Calculations on α-GeTe [R3m] (-3% biaxial strain in the (0001) plane, other dimensions held) with PET-OMAD-S (machine-learned potential) yield a lowest optical phonon frequency at Γ (imaginary shown as negative) of 82.71 cm^-1. With DFT (PBEsol), we obtain for Al1 Nb1 Rh1 W1 [P4mm] a lowest optical phonon frequency at Γ (imaginary shown as negative) of 95.64 cm^-1. Calculations on Al1 N3 Sc2 [I-4m2] with DFT (PBEsol) yield a lowest optical phonon frequency at Γ (imaginary shown as negative) of 173.3 cm^-1, a ⟨ε∞⟩ of 6.279, an isotropically averaged refractive index n(λ → ∞) of 2.506 and a birefringence n∥ − n⊥ relative to the optic axis of 0.034. Calculations on CaF2-type PtGa2 with DFT (PBEsol) yield a lowest optical phonon frequency at Γ (imaginary shown as negative) of 166.2 cm^-1, an electron-phonon coupling strength λ of 0.659 and a mean free path le of conduction electrons at 300 K of 7.756 nm. With DFT (PBEsol), we obtain for 6H-SiC [P63mc] (started as P63mc) a lowest optical phonon frequency at Γ (imaginary shown as negative) of 139.7 cm^-1 and a κL (⊥ c, 300 K) of 411.8 W/mK. Experiment gives SiC (P63mc) a thermal conductivity of 490 W/(m K) (6H, single crystal, in the basal plane, 300 K, high purity). With SevenNet-l3i5 (machine-learned potential), we obtain for δ-AuSn a lowest optical phonon frequency at Γ (imaginary shown as negative) of 38.44 cm^-1. Calculations on cubic diamond (C) (uniaxial strain ε = -0.8% along [001]) with DFT (PBE) yield a lowest optical phonon frequency at Γ (imaginary shown as negative) of 1307 cm^-1. With MACE-MPA-0 (machine-learned potential), we obtain for NiPtCu2 [I4/mmm] a lowest optical phonon frequency at Γ (imaginary shown as negative) of 130.5 cm^-1. Calculations on TiMoGe [P3m1] with PET-OMat-S (machine-learned potential) yield a lowest optical phonon frequency at Γ (imaginary shown as negative) of 130.9 cm^-1. With DFT (PBEsol), we obtain for Ni4 P4 Sr1 Zr1 [C2/m] a lowest optical phonon frequency at Γ (imaginary shown as negative) of 105.0 cm^-1. With PET-OMat-S (machine-learned potential), we obtain for AuCu3-type YIn3 [Pm-3m] (+1% (001) biaxial strain) a lowest optical phonon frequency at Γ (imaginary shown as negative) of 82.47 cm^-1. With Stillinger-Weber (force field), we obtain for Hg1 Se1 Te1 Zn1 [R3m] a lowest optical phonon frequency at Γ (imaginary shown as negative) of 57.66 cm^-1.